Calculated properties

Ba2PuO5 in C2/c, no. 15 by DFT (r2SCAN) => cell volume V (32 atoms) 574.4 Å³
Ge2P2S6 in P2_1/c, no. 14 by r2SCAN+D4 => cell volume V 454.0 Å³, number of atoms in the cell 20